Simulation summary

r2SCAN meta-GGA run on cubic Rb2GeF6 (Fm-3m) finished: constant-volume heat capacity (Cv, 50 K) = 69.3 J/(mol K), constant-volume heat capacity (Cv, 100 K) = 112.5 J/(mol K), constant-volume heat capacity (Cv, 200 K) = 163.8 J/(mol K), constant-volume heat capacity (Cv, 298 K) = 189.9 J/(mol K), constant-volume heat capacity (Cv, 600 K) = 214.2 J/(mol K), constant-volume heat capacity (Cv, 1000 K) = 220.5 J/(mol K)
r2SCAN meta-GGA run on Sc4PdIn12 (Im-3m) finished: energy above the hull (EAH) = 79 meV/atom, cohesive energy = 3.25 eV atom⁻¹, D(EF) = 0.31 per eV per atom, unenhanced Sommerfeld coefficient γ = 12.4 mJ/(mol K²), theoretical density = 7.16 g/cm3
r2SCAN meta-GGA run on LaYPt (P4/nmm) finished: energy above the hull (EAH) = 39 meV/atom, cohesive energy = 5.50 eV atom⁻¹, D(EF) = 1.12 per eV per atom, unenhanced Sommerfeld coefficient γ = 7.92 mJ/(mol K²), theoretical density = 8.37 g/cm3, spin-orbit-corrected formation energy per atom = -0.913 eV atom⁻¹
PET-OMAD-S (machine-learned potential) run on Mg3NF3 (Pm-3m) finished: lowest q = 0 optical phonon frequency ν_opt (minus sign if imaginary) = 188.9 1/cm, coefficient of linear expansion at room temperature averaged over the three principal axes = 13.11 10⁻⁶/K, Grüneisen parameter at room temperature = 1.433, heat capacity at room temperature under constant pressure = 142.66 J/(mol K), S_298.15 = 129.99 J/(mol K)
r2SCAN meta-GGA run on Sr4PtTi3O12 (P4/m) finished: vibrational entropy S_vib at T = 50 K = 28 J/(mol K), vibrational entropy S_vib at T = 100 K = 112 J/(mol K), vibrational entropy S_vib at T = 200 K = 290 J/(mol K), vibrational entropy S_vib at T = 298 K = 434 J/(mol K), vibrational entropy S_vib at T = 600 K = 740 J/(mol K), vibrational entropy S_vib at T = 1000 K = 986 J/(mol K)
r2SCAN meta-GGA run on Zr9Se2 (I4_1/amd) finished: energy above the hull (EAH) = 26 meV/atom, cohesive energy = 5.67 eV atom⁻¹, D(EF) = 1.00 per eV per atom, unenhanced Sommerfeld coefficient γ = 25.9 mJ/(mol K²), theoretical density = 6.67 g/cm3
PBEsol+DMFT run on NiAs-type RhBi finished: Sommerfeld parameter γ = 3.356 mJ/(mol K²)
PBEsol+DMFT run on Ni4AlAs3 (P-6m2) finished: Sommerfeld parameter γ = 12.656 mJ/(mol K²)